First-principles data

Q: What does hybrid DFT (HSE06) give for the beryllium-beryllium pair (Be_Ga–Be_Ga) in wurtzite gallium mononitride?
A: The metastable transition level above valence band (0/-1) is 0.55 eV and the metastable transition level below conduction band (0/-1) is 2.64 eV.